At the r2SCAN+rVV10 level, the Ba-Pt-In compound Ba2Pt2In in C2/c shows a unit cell volume of 542.8 Å³ and a number of atoms in the cell of 20. According to DFT-r2SCAN, HfBe12 in I4/mmm has a unit cell volume (Z = 2) of 232.2 Å³ and a volume per atom of 8.930 Å³. According to GAM, costibite CoSbS in Pmn2_1 has a unit cell volume of 105.0 Å³, a number of atoms in the cell of 6 and a volume per atom of 17.50 Å³. At the DFT-r2SCAN level, strontium magnesium cobalt oxide (Sr2MgCoO6) in Fm-3m shows a unit cell volume (40 atoms) of 456.0 Å³. At the r2SCAN+rVV10 level, GeNb2Mo2S8 in Cmce shows a unit cell volume of 994.2 Å³ and a number of atoms in the cell of 52. At the DFT-HSE06 level, β-Ge3N4 in P6_3/m shows a unit cell volume of 171.5 Å³ and a number of atoms in the cell of 14. According to rev-vdW-DF2, Al2NP in P-6m2 has a unit cell volume of 81.17 Å³ and a number of formula units Z of 1. At the DFT-r2SCAN level, the Mn-Ir-Al compound MnIr2Al4 in Immm shows a unit cell volume of 195.3 Å³, a number of atoms in the cell of 14 and a volume per atom of 13.95 Å³. At the r2SCAN+rVV10 level, ScSiBr in P-3m1 shows a unit cell volume (6 atoms) of 132.3 Å³ and a volume per atom of 22.05 Å³. According to r2SCAN+U, Sr2Cu8Fe6O15 in C2 has a unit cell volume (62 atoms) of 872.3 Å³ and a volume per atom of 14.07 Å³. According to DFT-r2SCAN, Sn7STe6 in C2/m has a unit cell volume (28 atoms) of 873.5 Å³. According to DFT-PBEsol, barium gold cadmium arsenide (Ba3Au2Cd2As4) in P-3m1 has a unit cell volume (Z = 1) of 292.3 Å³. According to PET-OMAD-S (machine-learned potential), the Au-Cu-In-Sn compound Au2Cu2InSn in I4mm has a unit cell volume of 210.0 Å³ and a number of atoms in the cell of 12. At the PET-OMat-S (machine-learned potential) level, the Mo-W compound MoW3 in Immm shows a unit cell volume of 128.6 Å³ and a number of formula units Z of 2. According to DFT-r2SCAN, strontium molybdenum oxide (SrMoO4) in Cmcm has a unit cell volume of 397.6 Å³ and a number of atoms in the cell of 24. According to PET-OMat-S (machine-learned potential), BaRu2Sb2 in I4/mmm has a unit cell volume (Z = 2) of 251.5 Å³. At the DFT-r2SCAN level, titanium tungsten boride (TiWB2) in Amm2 shows a unit cell volume (8 atoms) of 81.84 Å³. At the DFT-r2SCAN level, LaPtZn2Ga in Imm2 shows a unit cell volume of 195.8 Å³, a number of atoms in the cell of 10 and a volume per atom of 19.58 Å³. At the DFT-PBEsol level, zirconium titanium oxide (Zr5TiO6) in P-6 shows a unit cell volume (12 atoms) of 145.9 Å³. At the DFT-PBEsol level, Ag4CuBr5 in R3m shows a unit cell volume (hexagonal axes) of 815.8 Å³ and a number of formula units Z of 3. According to DFT-PBE, lithium beryllium phosphide (LiBeP) in P4/nmm has a unit cell volume (6 atoms) of 77.92 Å³. According to PET-OMat-S (machine-learned potential), ruthenium niobium nitride (RuNbN) in P4/nmm has a unit cell volume (Z = 2) of 76.77 Å³. According to DFT-PBEsol, BAlAsSb in Pmm2 has a unit cell volume of 82.01 Å³ and a number of atoms in the cell of 4. At the DFT-PBEsol level, Al4Te3O3 in Cm shows a unit cell volume of 427.2 Å³ and a number of atoms in the cell of 20. At the DFT-HSE06 level, WGa2 in R-3m shows a unit cell volume (hexagonal axes, 18 atoms) of 297.5 Å³ and a volume per atom of 16.53 Å³. At the DFT-PBEsol level, the W-Mo compound WMo2 in Fmmm shows a unit cell volume (Z = 4) of 185.9 Å³. At the DFT (LDA) level, the Ir-Al compound IrAl7 in Cmmm shows a unit cell volume (16 atoms) of 235.6 Å³. At the PET-OMat-S (machine-learned potential) level, the Zr-Nb-Ag compound ZrNbAg2 in Amm2 shows a unit cell volume of 150.7 Å³, a number of atoms in the cell of 8 and a volume per atom of 18.84 Å³. At the PET-OMAD-S (machine-learned potential) level, rubidium lithium mercury telluride (RbLiHgTe2) in I-4m2 shows a unit cell volume (10 atoms) of 309.5 Å³ and a volume per atom of 30.95 Å³. At the DFT-HSE06 level, Al2PtZn2IrMn2 in P-4m2 shows a unit cell volume (8 atoms) of 115.9 Å³. At the DFT-PBEsol level, the K-Sr-Bi compound KSrBi in F-43m shows a unit cell volume of 522.8 Å³ and a number of atoms in the cell of 12. At the MACE-MPA-0 (machine-learned potential) level, the Ag-Zn-Ga compound Ag2ZnGa2 in P-3m1 shows a unit cell volume (5 atoms) of 93.97 Å³ and a volume per atom of 18.79 Å³.